We ran r2SCAN on Mg6FeO8 [Fm-3m] and found that its net magnetic moment per f.u. is 4.00 μB.